Simulation summary

AlW3C2 [No. 194]
functional: DFT-PBEsol
conventional cell volume: 147.8 Å³
number of atoms in the cell: 12
volume per atom: 12.32 Å³

Bi2LiNaSe4 [No. 166]
functional: r2SCAN+rVV10
conventional cell volume (hexagonal axes): 602.9 Å³
number of atoms in the cell: 24

InPtHfLi [No. 216]
functional: DFT-PBEsol
conventional cell volume: 267.0 Å³
number of formula units Z: 4

rutile-type zirconia
functional: rigid-ion Morse (force field)
conventional cell volume: 76.76 Å³
number of atoms in the cell: 6

WMoNa4O8 [No. 216]
functional: DFT-PBEsol
conventional cell volume: 755.1 Å³
number of formula units Z: 4
volume per atom: 13.48 Å³

Pt3Lu2Ge [No. 194]
functional: DFT-r2SCAN
conventional cell volume: 213.7 Å³
number of formula units Z: 2

InAl4PSb4 [I-4]
functional: DFT-PBEsol
conventional cell volume: 558.3 Å³
number of formula units Z: 2

AuNaSb [No. 186]
functional: r2SCAN+rVV10
conventional cell volume (Z = 2): 133.4 Å³